[r²SCAN] AuInSn [P4_2/mmc]: ε_2 at 0.5 eV excluding the intraband (Drude) term = 63, ε_2 at 0.75 eV excluding the intraband (Drude) term = 44, ε_2 at 1 eV excluding the intraband (Drude) term = 40, ε_2 at 1.25 eV excluding the intraband (Drude) term = 47, ε_2 at 1.5 eV excluding the intraband (Drude) term = 38, ε_2 at 2 eV excluding the intraband (Drude) term = 26
[r²SCAN+rVV10] Ba5Sb3F [I4/mcm], at 300 K: phonon thermal conductivity (κ_ph) = 0.49 W/m-K, isotope-pure lattice thermal conductivity (LTC) = 0.49 W/m-K, lattice thermal conductivity of a polycrystal with 100 nm grains = 0.44 W/m-K, lattice component of thermal diffusivity = 0.46 mm²/s, constant-volume volumetric heat capacity ρc_v = 1.07 MJ/(m³ K), heat-capacity-weighted anharmonic linewidth (% of frequency) = 4.7
[PET-OMAD-S (machine-learned potential)] NbVMo2B4 [Amm2]: mean atomic volume = 10.1 Å3/atom
[r²SCAN+rVV10] BaTm2S4 [Pnma], temperature: 600 K: lattice thermal conductivity κ_L in the a direction = 1.6 W/m-K, b-axis lattice thermal conductivity = 2.9 W/m-K, lattice thermal conductivity κ_l in the c direction = 1.6 W/m-K
[r²SCAN] NH4At [Imm2], under biaxial strain of -1% in the (001) plane (remark: without LO-TO splitting): highest optical phonon frequency at Γ = 3410 1/cm
[r²SCAN] Sr2Cu4GaSn3 [P-4m2]: mean Sr Bader volume = 19.1 Å3, mean Cu Bader volume = 18.3 Å3, mean Ga Bader volume = 20.8 Å3, mean Sn Bader volume = 26.7 Å3
[r²SCAN+rVV10] NbWS5 [Pmn2_1]: mean atomic volume = 20.4 Å3/atom
[r²SCAN] antiperovskite Cu4N: compression modulus = 159 GPa
[the study of a defect (r²SCAN, against HSE06's band edges)] ordered In1.5Al0.5O3 [R-3], point defect Ni_i: defect formation energy E_f (E_F at midgap, most favorable chemical potentials) = 0.49 eV, ΔE_f of the interstitial (E_F at mid-gap, μ of the pure element) = 0.49 eV
[WC] Ni3Al [Cmmm] (remark: doubtful): mean carrier speed at the Fermi energy = 2.298 10⁵ m/s
[GAM] HfZrCN [I-4m2], point defect V_N^0, 32-atom cell, chemical potentials of the pure elements (remark: doubtful: it includes the strain energy of another functional's geometry): formation energy E_f = 2.06 eV
[r²SCAN+rVV10] Na4BiH [C2/m]: Na–H nearest-neighbor distance = 2.32 angstrom, Na–Bi nearest-neighbor distance = 3.20 angstrom
[r²SCAN+rVV10] Im-3m W(110) on Pbam Pb3O4(110) (remark: this method failed a lab check: work of separation): work of interfacial separation = 2.75 J/m^2
[r²SCAN] La3Ga2Al [P4/mmm]: reflectivity (450 nm) = 63 %, reflectivity (550 nm) = 62 %, reflectivity (633 nm) = 57 %, reflectivity (650 nm) = 59 %
[HSE06] SrAuNpTe3 [Cmcm]: calculated direct band gap = 1.02 eV
[r²SCAN] Li4SrSb2 [R-3m], +4.5% shear strain between [1-100] and [0001]: strain energy E_s = 3.028 meV/atom, shear component of the stress tensor = 0.914 GPa